RbAuCl$_{2}$ (C2/m) | r²SCAN+rVV10 | ρ 4.94 g/cm^3 | ΔE vs. competing phases 81 meV per atom | atomization energy per atom 3.09 eV/atom
CsSbO$_{2}$ (C2/c), temperature: 300, bands: hse06, doping: 19 | Boltzmann transport at a constant relaxation time (r²SCAN's bands fitted to HSE06's, with spin-orbit coupling) | thermopower at n = 10¹⁹ cm⁻³ and T = 300 K within the constant scattering time approximation -353 μV/K | electron conductivity effective mass at 300 K and a carrier concentration of 10¹⁹ cm⁻³ 0.93 m₀ | N$_{v}$*K* (n-type, 10¹⁹ cm⁻³, 300 K) 2.2 | doping-optimized n-type power factor at 300 K for a 10 fs scattering time 9.4 μW/(cm K²) | best-axis power factor S²σ at optimal electron doping at 300 K for a relaxation time of 10 fs 13.1 μW/(cm K²) | ratio of the maximum n-type power factor along the best axis to the worst-axis power factor at the same carrier concentration and 300 K 2.0
La$_{2}$PBr$_{2}$ (P$\bar{3}$m1) | vdW-DF3-opt2 | area-normalized exfoliation energy 13.4 meV Å⁻²
rock-salt lead sulfide, -1.5% biaxial strain in the (001) plane | GW (G0W0@PBE) | calculated band-gap energy 0.6 eV; vs measured: unstrained PbS (NaCl type, Fm-3m): band gap 0.42 eV
ordered Al$_{2}$Sn$_{0.5}$Si$_{0.5}$O$_{5}$ (Amm2) | PBEsol (remark: doubtful) | hole effective mass (harmonic mean over directions) 2.323 m₀
K$_{3}$InP$_{2}$ (Pccm), temperature: 300 | Boltzmann equation in PET-MAD, on a structure that the potential relaxed and DFT didn't | Tr(κ$_{L}$)/3 at 300 K (BTE, ML interatomic potential) 0.99 W m⁻¹ K⁻¹ | κ$_{L}$ along the highest-κ$_{L}$ direction (BTE, MLIP, 300 K) 1.12 W m⁻¹ K⁻¹ | lowest directional lattice thermal conductivity at 300 K from the Boltzmann transport equation with a machine-learning interatomic potential 0.88 W m⁻¹ K⁻¹ | κ$_{ph}$ anisotropy ratio (max/min, 300 K, MLFF + BTE) 1.27 | mean lattice contribution to the thermal conductivity at 300 K with all elements monoisotopic (Boltzmann equation, machine-learnt potential) 0.99 W m⁻¹ K⁻¹ | average phonon broadening relative to mode frequency at 300 K from the BTE with a machine-learning force field 4.5 %
LiAlVO$_{4}$ (Imma) | r²SCAN+U | net magnetic moment μ 0.0 μB/atom
Fe$_{5}$As$_{4}$ (P4mm) | r2SCAN | volume per atom 16 Å³ per atom